| formula | space group | system | method | remark | result |
|---|---|---|---|---|---|
| monoclinic molybdenum oxide MoO3 | Pc, No. 7 | holes | r2SCAN+SOC | - | S at carrier concentration 1e+18 cm⁻³ and T = 600 K 712 μV K⁻¹; S at carrier concentration 1e+19 cm⁻³ and T = 600 K 513 μV K⁻¹; S at carrier concentration 1e+20 cm⁻³ and T = 600 K 315 μV K⁻¹; S at carrier concentration 1e+21 cm⁻³ and T = 600 K 118 μV K⁻¹ |
| tetragonal ThGeSe | I4/mmm, No. 139 | holes | r2SCAN+SOC | The undoped crystal's own electrons and holes change the coefficient by 10 μV/K or more up to 10²¹ per cm³ at 300 K, up to 10²¹ at 600 K and up to 10²¹ at 900 K, and the second set's often at heavier doping and lower temperature too. Those values hang on the overlap, and on giving electrons and holes the same relaxation time. r2SCAN can close a real gap | S at carrier concentration 1e+18 cm⁻³ and T = 600 K 56 μV K⁻¹; S at carrier concentration 1e+19 cm⁻³ and T = 600 K 56 μV K⁻¹; S at carrier concentration 1e+20 cm⁻³ and T = 600 K 56 μV K⁻¹ |
| normal spinel TiMg2O4 | - | CB electrons | r2SCAN+SOC | The electrons are so heavy that they may hop rather than move in bands, which the calculation assumes | S at carrier concentration 1e+18 cm⁻³ and T = 600 K -923 μV K⁻¹; S at carrier concentration 1e+19 cm⁻³ and T = 600 K -725 μV K⁻¹; S at carrier concentration 1e+20 cm⁻³ and T = 600 K -526 μV K⁻¹; S at carrier concentration 1e+21 cm⁻³ and T = 600 K -328 μV K⁻¹ |
| orthorhombic copper cobalt zirconium sulfide CuCoZrS4 | Imma, No. 74 | holes | r2SCAN+SOC | The undoped crystal's own electrons and holes change the coefficient by 10 μV/K or more up to 10¹⁸ per cm³ at 300 K, up to 10²⁰ at 600 K and up to 10²⁰ at 900 K, and the second set's often at heavier doping and lower temperature too. Those values, of which some even have their sign reversed, hang on the gap, and on giving electrons and holes the same relaxation time. r2SCAN usually makes a gap too narrow | S at carrier concentration 1e+18 cm⁻³ and T = 600 K -22 μV K⁻¹; S at carrier concentration 1e+19 cm⁻³ and T = 600 K 116 μV K⁻¹; S at carrier concentration 1e+20 cm⁻³ and T = 600 K 280 μV K⁻¹; S at carrier concentration 1e+21 cm⁻³ and T = 600 K 120 μV K⁻¹ |
| A-type Pr2O3 | - | CB electrons | r2SCAN+SOC | - | S at carrier concentration 1e+18 cm⁻³ and T = 600 K -621 μV K⁻¹; S at carrier concentration 1e+19 cm⁻³ and T = 600 K -423 μV K⁻¹; S at carrier concentration 1e+20 cm⁻³ and T = 600 K -233 μV K⁻¹; S at carrier concentration 1e+21 cm⁻³ and T = 600 K -100 μV K⁻¹ |
| orthorhombic GaCuSeS | I2_12_12_1, No. 24 | holes | r2SCAN+SOC | The undoped crystal's own electrons and holes change the coefficient by 10 μV/K or more up to 10¹⁸ per cm³ at 900 K, and the second set's often at heavier doping and lower temperature too. Those values hang on the gap, and on giving electrons and holes the same relaxation time. r2SCAN usually makes a gap too narrow. HSE06 gives these bands a gap of 1.72 eV | S at carrier concentration 1e+18 cm⁻³ and T = 600 K 666 μV K⁻¹; S at carrier concentration 1e+19 cm⁻³ and T = 600 K 469 μV K⁻¹; S at carrier concentration 1e+20 cm⁻³ and T = 600 K 283 μV K⁻¹; S at carrier concentration 1e+21 cm⁻³ and T = 600 K 134 μV K⁻¹ |
| trigonal bismuth indium sulfide Bi4In2S9 | P-3c1, No. 165 | holes | HSE06+SOC | - | S at carrier concentration 1e+18 cm⁻³ and T = 600 K 530 μV K⁻¹; S at carrier concentration 1e+19 cm⁻³ and T = 600 K 334 μV K⁻¹; S at carrier concentration 1e+20 cm⁻³ and T = 600 K 153 μV K⁻¹; S at carrier concentration 1e+21 cm⁻³ and T = 600 K 42 μV K⁻¹ |
| monoclinic MoTmO4Cl | C2/m, No. 12 | holes | HSE06 | - | S at carrier concentration 1e+18 cm⁻³ and T = 600 K 747 μV K⁻¹; S at carrier concentration 1e+19 cm⁻³ and T = 600 K 549 μV K⁻¹; S at carrier concentration 1e+20 cm⁻³ and T = 600 K 350 μV K⁻¹; S at carrier concentration 1e+21 cm⁻³ and T = 600 K 141 μV K⁻¹ |